DFT results

At the HSE06 level, Ba2MnSbO6 (I4/mmm) shows a computed smallest direct band-gap energy E_g,dir of 2.44 eV.
According to HSE06+D3, KTh2S4Cl (I4/mcm) has a computed smallest direct band-gap energy E_g,dir of 2.30 eV and a density ρ of 5.61 g/cc.